{"formula": "rutile germania", "case": "complex formed by a Ge monovacancy and Sb at the Ge position", "xc": "r2SCAN", "remark": "the host may rearrange around Sb_Ge–v_Ge(+1); the host may rearrange around Sb_Ge–v_Ge(0)", "trap level Et − Ev (+/0) [eV]": 0.31}